[DFT-r2SCAN] Sr3Ni4Sb4 (#217): principal EFG component Vzz at the Sr site = -10.5 ×10²¹ V/m², η of the EFG at Sr = 0.00, magnitude of CQ(Sr) = 77.8 MHz, Sr NQR frequency ν_NQR (highest line) = 13.0 MHz, principal EFG component Vzz at the Ni site = 3.43 ×10²¹ V/m², η of the EFG at Ni = 0.00
[r²SCAN+rVV10] KTlZnCl4 (#11): principal EFG component Vzz at the Zn site = -1.19 ×10²¹ V/m², η of the EFG at Zn = 0.04, magnitude of CQ(Zn) = 3.51 MHz, Zn NQR frequency ν_NQR (highest line) = 1.05 MHz